Ag3Al5Ca [Cmcm, No. 63] | r²SCAN | absorption cross section per unit volume of a small sphere in water from 400 to 700 nm: 12 μm²/μm³ | absorption cross section per unit volume of a small sphere in water from 700 to 1350 nm: 3.8 μm²/μm³
Be0.6Tb0.4O1.2/GaN interface | r2SCAN with hybrid band edges (remark: a learned potential made the glass; 4f levels left out) | valence band discontinuity (barrier for holes from GaN into Be0.6Tb0.4O1.2): 1.287 eV